Computed values

CaRuIrC2 [I-4m2, No. 119]
functional: DFT (r2SCAN)
maximum ρλ over the transport axes: 16.8 ×10⁻¹⁶ Ω m²